DFT results

At the r2SCAN + SOC level, conduction electrons in ordered Zr0.5Ti0.5O2 (space group No. 88) shows a maximum power factor per unit relaxation time (PF/τ) at 300 K of 22 ×10¹⁰ W/(m K² s), a maximum power factor per unit relaxation time (PF/τ) at 600 K of 39 ×10¹⁰ W/(m K² s) and a maximum power factor per unit relaxation time (PF/τ) at 900 K of 44 ×10¹⁰ W/(m K² s).